Calculated properties

## nickel monosilicide (P6_3/mmc, #194)
GFN1-xTB (tight binding) results
cell volume V (4 atoms): 56.69 Å³
volume per atom: 14.17 Å³